Calculated properties

hexagonal ErGaO$_{3}$, temperature: 300 | Boltzmann equation in r2SCAN | mean lattice thermal conductivity in r2SCAN at 300 K 14.36 W/(m K) | lattice thermal conductivity in its worst direction at 300 K by the Boltzmann equation in r2SCAN 13.37 W/(m K) | ratio of the best direction's lattice thermal conductivity to the worst's at 300 K by the Boltzmann equation in r2SCAN 1.22 | mean width of the phonons, as a share of their frequency, in r2SCAN at 300 K 2.1 % | share of the lattice thermal conductivity that is tunnelling between modes at 300 K by the Boltzmann equation in r2SCAN 4 %
CsH$_{2}$P (Amm2) | r2SCAN+rVV10 | change of the mean refractive index with pressure 54.23 10⁻³ per GPa | largest stress-optic coefficient 19.7 per TPa | largest acousto-optic figure of merit for longitudinal sound 89.57 10⁻¹⁵ s³/kg | largest Brillouin figure n⁷p²/ρv 914.4 10⁻⁹ m² s/kg
Cs$_{2}$PSbSi (P$\bar{1}$) | DFT-r2SCAN | electronic permittivity by r2SCAN 6.06
ordered K$_{0.5}$Li$_{0.5}$SbO$_{3}$(11$\bar{2}$0) (R3) | HSE06, with the vacuum from r2SCAN+rVV10 | surface ionisation energy by HSE06 7.29 eV | surface electron affinity by HSE06 at the most stable face 4.66 eV
CsCl-type CaPd, compare: structure | RPBE | volume in RPBE 23.21 Å³ per atom | formation energy in RPBE -0.651 eV per atom
NiCo(CN2)2 (P-6m2) | r2SCAN+rVV10 | density 4.17 g/cm³ | cohesive energy 5.53 eV/atom
BiF$_{6}$Li (R$\bar{3}$) | DFT-r2SCAN | density 5.20 g/cm³ | energy above competing phases -108 meV/atom | cohesive energy 3.50 eV/atom
F$_{6}$HfHg (R$\bar{3}$) | r2SCAN+U | density 6.29 g/cm³ | energy above competing phases 44 meV/atom